Calculations on C1 Fe1 O2 Sr1 (P4/mmm) with SevenNet-l3i5 (machine-learned potential) yield a volume of the unit cell (5 atoms) of 60.58 Å³.

Calculations on Ba2 Cl2 S1 (P-3m1) with DFT (LDA) yield a cell volume (5 atoms) of 152.3 Å³.

Calculations on Be1 C1 N2 (I-42d) with DFT (r2SCAN) yield a unit cell volume of 301.9 Å³ and a number of formula units Z of 8.

With DFT (r2SCAN), we obtain for Cu1 Mg1 Nd1 Se3 (P2<sub>1</sub>/m) a cell volume of 268.7 Å³ and a number of formula units Z of 2.

Calculations on SrSc2Pd9 (R-3m) with DFT (r2SCAN) yield a volume of the unit cell (hexagonal axes) of 640.8 Å³ and a number of formula units Z of 3.

With HSE12s+SOC, we obtain for C1 Ta2 Zr1 (P6<sub>3</sub>/mmc) a unit cell volume of 129.0 Å³ and a number of formula units Z of 2.

With r²SCAN+rVV10, we obtain for Al2 Sb6 Sr5 (Pbam) a unit-cell volume (Z = 2) of 846.6 Å³.

Calculations on La6SnAs2Se3 (C2/m) with r²SCAN+rVV10 yield a unit cell volume (Z = 2) of 717.1 Å³.

With DFT (r2SCAN), we obtain for Hf2 Mg1 N4 Ti1 (R-3m) a cell volume (hexagonal axes, Z = 3) of 261.4 Å³.

With DFT (PBEsol), we obtain for BaGa2Te4 (Cccm) a cell volume of 950.8 Å³ and a number of atoms in the cell of 28.

Calculations on PbGeSi2O8 (C2) with DFT (r2SCAN) yield a unit-cell volume of 358.7 Å³ and a number of formula units Z of 2.

With DFT (r2SCAN), we obtain for Ga3 Ge2 La3 Mg1 O14 (P321) a volume of the conventional unit cell (23 atoms) of 304.3 Å³.

Calculations on Cu5 Ni3 (P4mm) with PET-OMat-S (machine-learned potential) yield a cell volume V of 90.61 Å³, a number of atoms in the cell of 8 and a volume per atom of 11.33 Å³.

Calculations on Ag8 Cs1 Y1 (C2/m) with PET-OMat-S (machine-learned potential) yield a conventional cell volume (20 atoms) of 546.9 Å³.

With DFT (r2SCAN), we obtain for Cs2CaZrTe4 (P2/m) a cell volume of 309.2 Å³ and a number of atoms in the cell of 8.

With DFT (PBEsol), we obtain for Nb1 Pd1 Si2 (Pmma) a conventional cell volume of 117.8 Å³, a number of atoms in the cell of 8 and a volume per atom of 14.72 Å³.

Calculations on Ti4Cr2CN (P-3m1) with PET-OMat-S (machine-learned potential) yield a conventional cell volume (8 atoms) of 102.1 Å³ and a volume per atom of 12.76 Å³.

Calculations on Ir2 Pd1 Ti3 (P4/mmm) with DFT (r2SCAN) yield a unit cell volume of 90.84 Å³ and a number of atoms in the cell of 6.

Calculations on Cs2 F4 O1 Te1 (Cmcm) with r²SCAN+rVV10 yield a unit-cell volume (32 atoms) of 670.7 Å³.

With r²SCAN+SOC, we obtain for Hf2 N1 Zr1 (Cmmm) a unit-cell volume (Z = 2) of 141.0 Å³ and a volume per atom of 17.62 Å³.

With DFT (PBEsol), we obtain for F6 Os1 Rb1 (R-3m) a unit cell volume (hexagonal axes) of 405.9 Å³ and a number of formula units Z of 3.

Calculations on Rh1 S1 Sn1 (P2<sub>1</sub>/c) with DFT (PBE) yield a unit-cell volume of 229.6 Å³, a number of formula units Z of 4 and a volume per atom of 19.13 Å³.

With DFT (PBE), we obtain for natrite (Na<sub>2</sub>CO<sub>3</sub>) a cell volume of 287.3 Å³ and a number of atoms in the cell of 24.

With r²SCAN+rVV10, we obtain for CdI2-type MgI<sub>2</sub> (P-3m1) a cell volume V of 102.8 Å³ and a number of formula units Z of 1.